First-principles data

MgSiTeO6 in P312, trigonal
functional: r2SCAN
unit cell volume (9 atoms): 92.43 Å³

ZrTaMoSi6 in P2, monoclinic
functional: PET-OMAD-S (machine-learned potential)
unit cell volume: 130.6 Å³
number of formula units Z: 1
volume per atom: 14.51 Å³

CaMg2Bi2 in P-3m1, trigonal
functional: PBEsol+D3
volume of the conventional unit cell: 145.4 Å³
number of formula units Z: 1

CaTa2O4 in P-6m2, hexagonal
functional: r2SCAN
unit cell volume (14 atoms): 175.3 Å³
volume per atom: 12.52 Å³

Mg3Cd in Pm-3m, cubic
functional: MACE-MPA-0 (machine-learned potential)
unit cell volume (4 atoms): 88.24 Å³

CoNiCu4 in P4/mmm, tetragonal
functional: PBEsol
cell volume (Z = 1): 65.90 Å³

MgVO2 in P4/m, tetragonal
functional: HSE06
cell volume: 192.8 Å³
number of atoms in the cell: 20

Mg2AuN in R-3m, rhombohedral
functional: r2SCAN
unit cell volume (hexagonal axes, Z = 3): 173.3 Å³

Gd2Au2Cd in P4/mbm, tetragonal
functional: PBE+U
volume of the unit cell: 245.6 Å³
number of formula units Z: 2

ZrHfN2 in Pmmn
functional: PBEsol
cell volume (8 atoms): 92.56 Å³
volume per atom: 11.57 Å³

K2Na2IrO4 in P21/c, monoclinic
functional: r2SCAN
unit-cell volume (36 atoms): 570.2 Å³

Na6CS in P-6m2, hexagonal
functional: PBEsol
cell volume: 168.7 Å³
number of formula units Z: 1
volume per atom: 21.08 Å³

Sr4Ru3O12 in Pmn21, orthorhombic
functional: r2SCAN
unit cell volume: 970.5 Å³
number of atoms in the cell: 76

Sc2S in P-3m1
functional: MS-PBEl
volume of the conventional unit cell: 63.82 Å³
number of atoms in the cell: 3
volume per atom: 21.27 Å³

TaPt2S3Te3 in Cm
functional: rVV10
conventional cell volume (Z = 2): 428.9 Å³

Pb2SnSe3 in P-3m1, trigonal
functional: r2SCAN+rVV10
unit cell volume: 169.4 Å³
number of atoms in the cell: 6